{"compound": "Nb2W intermetallic", "space_group": "I4/mmm", "method": "PBEsol", "unit cell volume [Å³]": 100.7, "number of atoms in the cell": 6}
{"compound": "Sc2PbC", "space_group": "P63/mmc", "method": "r2SCAN", "unit cell volume [Å³]": 150.2, "number of atoms in the cell": 8}
{"compound": "rubidium gold iodide (RbAuI4)", "space_group": "P21/c", "method": "HSE06", "unit cell volume [Å³]": 543.4, "number of atoms in the cell": 12, "volume per atom [Å³]": 45.28}
{"compound": "HfAu3 intermetallic", "space_group": "Pmmn", "method": "r2SCAN", "unit cell volume (8 atoms) [Å³]": 143.7, "volume per atom [Å³]": 17.96}
{"compound": "barium silicide (BaSi2)", "space_group": "P6/mmm", "method": "M06-SX", "unit cell volume (3 atoms) [Å³]": 74.18, "volume per atom [Å³]": 24.73}
{"compound": "HfOTe", "space_group": "P4/nmm", "method": "HSE06", "unit cell volume (Z = 2) [Å³]": 122.7}
{"compound": "NaCl-type GaP", "method": "PBE", "unit cell volume (Z = 4) [Å³]": 137.2}
{"compound": "Na4La2TcReN8", "space_group": "C2", "method": "PET-OMat-S (machine-learned potential)", "unit cell volume [Å³]": 569.4, "number of atoms in the cell": 32}
{"compound": "strontium gallium neptunium bromide (SrGa2NpBr8)", "space_group": "P2/m", "method": "r2SCAN+rVV10", "unit cell volume [Å³]": 421.4, "number of formula units Z": 1}
{"compound": "TiZr4Zn3", "space_group": "P4/mmm", "method": "PET-OMat-S (machine-learned potential)", "unit cell volume (8 atoms) [Å³]": 153.2}
{"compound": "SrGe5Te6", "space_group": "C2/m", "method": "PBEsol", "unit cell volume (24 atoms) [Å³]": 660.8}
{"compound": "Nb3Ru intermetallic", "space_group": "Cmcm", "method": "PET-OMAD-S (machine-learned potential)", "unit cell volume [Å³]": 261.7, "number of formula units Z": 4}
{"compound": "Ga2AlPAs2", "space_group": "Imm2", "method": "PBE", "unit cell volume (12 atoms) [Å³]": 275.0, "volume per atom [Å³]": 22.91}
{"compound": "rhodium telluride (RhTe)", "space_group": "P63/mmc", "method": "PET-OMAD-S (machine-learned potential)", "unit cell volume (4 atoms) [Å³]": 78.75}
{"compound": "beta-LiAl", "space_group": "Fd-3m", "method": "PBE", "unit cell volume (Z = 8) [Å³]": 256.6}
{"compound": "KHSe", "space_group": "Ama2", "method": "PBEsol", "unit cell volume (Z = 4) [Å³]": 407.4}
{"compound": "palladium indium selenide (Pd2InSe)", "space_group": "Fm-3m", "method": "r2SCAN", "unit cell volume (Z = 4) [Å³]": 280.5, "volume per atom [Å³]": 17.53}
{"compound": "hafnium vanadium oxide (HfV3O8)", "space_group": "C2/m", "method": "PET-OMat-S (machine-learned potential)", "unit cell volume [Å³]": 261.6, "number of atoms in the cell": 24, "volume per atom [Å³]": 10.90}
{"compound": "HfGeS2", "space_group": "R-3m", "method": "PET-OMat-S (machine-learned potential)", "unit cell volume (hexagonal axes) [Å³]": 270.4, "number of formula units Z": 3}
{"compound": "calcium fluoride (CaF2)", "space_group": "Fm-3m", "method": "r2SCAN+D4", "unit cell volume (12 atoms) [Å³]": 160.0}
{"compound": "Ag12Ga3Au intermetallic", "space_group": "Fmm2", "method": "r2SCAN", "unit cell volume (64 atoms) [Å³]": 1089}
{"compound": "vanadium indium aluminum carbide (V4InAlC2)", "space_group": "P-6m2", "method": "HSE06", "unit cell volume [Å³]": 98.57, "number of atoms in the cell": 8, "volume per atom [Å³]": 12.32}
{"compound": "KAuPo", "space_group": "P63/mmc", "method": "r2SCAN+rVV10", "unit cell volume (Z = 2) [Å³]": 194.8, "volume per atom [Å³]": 32.47}
{"compound": "Cs3TaSe2Po2", "space_group": "Fmm2", "method": "mBEEF", "unit cell volume (Z = 4) [Å³]": 1567}
{"compound": "rocksalt RbF", "space_group": "Fm-3m", "method": "r2SCAN", "unit cell volume [Å³]": 179.0, "number of atoms in the cell": 8, "volume per atom [Å³]": 22.37}
{"compound": "Pt2TiPdSiGe", "space_group": "P4mm", "method": "r2SCAN", "unit cell volume (Z = 1) [Å³]": 93.90}
{"compound": "silver tantalum selenide (AgTaSe3)", "space_group": "Cmcm", "method": "r2SCAN", "unit cell volume (20 atoms) [Å³]": 427.6}
{"compound": "GaBiO4", "space_group": "Cmmm", "method": "r2SCAN", "unit cell volume [Å³]": 141.9, "number of atoms in the cell": 12}
{"compound": "Ca5S4Se", "space_group": "C2/m", "method": "HSE06", "unit cell volume [Å³]": 475.4, "number of formula units Z": 2, "volume per atom [Å³]": 23.77}
{"compound": "double perovskite Ca3WO6", "method": "HSE06", "unit cell volume [Å³]": 258.7, "number of atoms in the cell": 20}
{"compound": "InCu2PSe4", "space_group": "I-42m", "method": "HSE06", "unit cell volume (16 atoms) [Å³]": 386.6}
{"compound": "SnSb3S3Br5", "space_group": "P1", "method": "r2SCAN+rVV10", "unit cell volume [Å³]": 336.8, "number of atoms in the cell": 12}